compound  space group  theory  result
Cu2SnSiTe4  Fmm2  r2SCAN+rVV10  states at Fermi level with spin-orbit coupling 0.01 per eV per atom
Ag2Mn2TaS6  C2/m  r2SCAN  states at Fermi level with spin-orbit coupling 0.24 per eV per atom
ScSb  Pm-3m  r2SCAN  states at Fermi level with spin-orbit coupling 0.72 per eV per atom
ThCr2B6  Immm  r2SCAN  states at Fermi level with spin-orbit coupling 0.29 per eV per atom
ZrAu9  C2/m  r2SCAN  states at Fermi level with spin-orbit coupling 0.36 per eV per atom
Y6ZnSn2  P-62m  r2SCAN  states at Fermi level with spin-orbit coupling 0.52 per eV per atom
PdPtB  Pmn21  r2SCAN  states at Fermi level with spin-orbit coupling 0.27 per eV per atom
SrBiMn2O6  I4mm  r2SCAN+U  states at Fermi level with spin-orbit coupling 0.10 per eV per atom
Co3Ni2Ir2  C2/m  r2SCAN  states at Fermi level with spin-orbit coupling 0.93 per eV per atom; cohesive energy with spin-orbit coupling 5.07 eV/atom
Nb6FePt  Pm-3  r2SCAN  states at Fermi level with spin-orbit coupling 0.72 per eV per atom; cohesive energy with spin-orbit coupling 6.22 eV/atom
Sr2Pd4SnBi3  P-4m2  r2SCAN+rVV10  states at Fermi level with spin-orbit coupling 0.50 per eV per atom
Ca3Au4Sn2  C2/m  r2SCAN  states at Fermi level with spin-orbit coupling 0.37 per eV per atom
EuHfP2  R-3m  r2SCAN  states at Fermi level with spin-orbit coupling 0.78 per eV per atom
La2Si2I  Imma  r2SCAN+rVV10  states at Fermi level with spin-orbit coupling 0.27 per eV per atom
WCrPt14  P4/mmm  r2SCAN  states at Fermi level with spin-orbit coupling 0.97 per eV per atom; cohesive energy with spin-orbit coupling 5.37 eV/atom
HfNbAl4  F-43m  r2SCAN  states at Fermi level with spin-orbit coupling 0.33 per eV per atom; cohesive energy with spin-orbit coupling 4.89 eV/atom
PdGeTe4  Cmc21  r2SCAN+rVV10  states at Fermi level with spin-orbit coupling 0.31 per eV per atom
Ba2Sr6RhIr  Fm-3m  r2SCAN  states at Fermi level with spin-orbit coupling 0.48 per eV per atom
Ca6SbSe4  Cmcm  r2SCAN+rVV10  states at Fermi level with spin-orbit coupling 0.04 per eV per atom
Ba2Ca3Pt2  C2/m  r2SCAN  states at Fermi level with spin-orbit coupling 0.52 per eV per atom
PtSnSb  P21/c  r2SCAN  states at Fermi level with spin-orbit coupling 0.32 per eV per atom
Lu5Pt3  P63/mcm  r2SCAN  states at Fermi level with spin-orbit coupling 0.82 per eV per atom; cohesive energy with spin-orbit coupling 5.64 eV/atom
Ba3YTe4  P2/c  r2SCAN+rVV10  states at Fermi level with spin-orbit coupling 0.34 per eV per atom
Ba2CuAu3Al4  P-4m2  r2SCAN  states at Fermi level with spin-orbit coupling 0.59 per eV per atom
ScPtP  P-62m  r2SCAN  states at Fermi level with spin-orbit coupling 0.16 per eV per atom; cohesive energy with spin-orbit coupling 5.50 eV/atom
Ag2InSnTe4  I-42m  r2SCAN+rVV10  states at Fermi level with spin-orbit coupling 0.36 per eV per atom
Ca2IrB  R3m  r2SCAN+rVV10  states at Fermi level with spin-orbit coupling 0.52 per eV per atom; cohesive energy with spin-orbit coupling 4.82 eV/atom
K2PuHfSe4  P2/m  r2SCAN+rVV10  states at Fermi level with spin-orbit coupling 0.61 per eV per atom
MgHf2ZrRh4  R-3m  r2SCAN  states at Fermi level with spin-orbit coupling 0.77 per eV per atom; cohesive energy with spin-orbit coupling 5.92 eV/atom
LaHf2Ir2  I4/mmm  r2SCAN  states at Fermi level with spin-orbit coupling 0.94 per eV per atom; cohesive energy with spin-orbit coupling 6.64 eV/atom
La2Pt4Zn3Al  P-4m2  r2SCAN  states at Fermi level with spin-orbit coupling 0.48 per eV per atom; cohesive energy with spin-orbit coupling 4.56 eV/atom
Pd2PtSe6  C2/m  r2SCAN+rVV10  states at Fermi level with spin-orbit coupling 0.15 per eV per atom